DFT results

Q: What does the Bethe-Salpeter equation (on r²SCAN's bands) give for Be2 H8 K2 Sr1 [R-3m]?
A: The total oscillator strength per unit volume of the lowest-energy bright exciton is 7.36 per nm³, the singlet–triplet energy gap ΔE_ST is 298.9 meV, the oscillator strength f of the lowest-energy bright exciton, maximized over light polarization is 11.0 per nm³, the S_1 exciton binding energy (BSE) is 1.193 eV and the energy of the first bright exciton relative to the lowest singlet exciton is 0.000 meV.

Task: estimate the the Bethe-Salpeter equation (on r²SCAN's bands) result for CdHfCl6 [P-31c].
Answer: total oscillator strength per unit volume of the lowest-energy bright exciton 0.13 per nm³, singlet–triplet energy gap ΔE_ST 292.5 meV, oscillator strength f of the lowest-energy bright exciton, maximized over light polarization 0.2 per nm³, S_1 exciton binding energy (BSE) 1.342 eV and energy of the first bright exciton relative to the lowest singlet exciton 4 meV

Q: What does the Bethe-Salpeter equation (on r²SCAN's bands) give for Cd1 Cl3 H4 N1 [Pnma]?
A: The total oscillator strength per unit volume of the lowest-energy bright exciton is 0.85 per nm³, the singlet–triplet energy gap ΔE_ST is 362.1 meV, the oscillator strength f of the lowest-energy bright exciton, maximized over light polarization is 2.5 per nm³, the S_1 exciton binding energy (BSE) is 0.768 eV, the energy of the first bright exciton relative to the lowest singlet exciton is 75 meV and the splitting between the lowest singlet and the first non-dark singlet is 0.000 meV.

Task: estimate the the Bethe-Salpeter equation (on r²SCAN's bands) result for H2 I1 Na1 S1 [Pmma].
Answer: total oscillator strength per unit volume of the lowest-energy bright exciton 8.33 per nm³, singlet–triplet energy gap ΔE_ST 548.9 meV, S_1 exciton binding energy (BSE) 1.570 eV and energy of the first bright exciton relative to the lowest singlet exciton 724 meV

Q: What does the Bethe-Salpeter equation (on r²SCAN's bands) give for M-type lutetium orthotantalate [C2/c]?
A: The total oscillator strength per unit volume of the lowest-energy bright exciton is 0.60 per nm³, the singlet–triplet energy gap ΔE_ST is 112.1 meV, the S_1 exciton binding energy (BSE) is 0.954 eV and the energy of the first bright exciton relative to the lowest singlet exciton is 459 meV.

Task: estimate the the Bethe-Salpeter equation (on r²SCAN's bands) result for F5 H3 Sr1 [Pcca].
Answer: total oscillator strength per unit volume of the lowest-energy bright exciton 0.34 per nm³, singlet–triplet energy gap ΔE_ST 146.6 meV, oscillator strength f of the lowest-energy bright exciton, maximized over light polarization 1.0 per nm³, S_1 exciton binding energy (BSE) 1.987 eV, energy of the first bright exciton relative to the lowest singlet exciton 291 meV and splitting between the lowest singlet and the first non-dark singlet 291 meV

Q: What does the Bethe-Salpeter equation (on r²SCAN's bands) give for double perovskite Cs2KBiCl6?
A: The total oscillator strength per unit volume of the lowest-energy bright exciton is 1.83 per nm³, the singlet–triplet energy gap ΔE_ST is 831.8 meV, the oscillator strength f of the lowest-energy bright exciton, maximized over light polarization is 1.8 per nm³, the S_1 exciton binding energy (BSE) is 1.270 eV and the energy of the first bright exciton relative to the lowest singlet exciton is 0.000 meV.

Q: What does the Bethe-Salpeter equation (on r²SCAN's bands) give for B21 Cd1 N21 [P3]?
A: The total oscillator strength per unit volume of the lowest-energy bright exciton is 2.09 per nm³, the singlet–triplet energy gap ΔE_ST is 1697.5 meV, the oscillator strength f of the lowest-energy bright exciton, maximized over light polarization is 3.1 per nm³, the S_1 exciton binding energy (BSE) is 1.169 eV, the energy of the first bright exciton relative to the lowest singlet exciton is 0.000 meV and the splitting between the lowest singlet and the first non-dark singlet is 0.000 meV.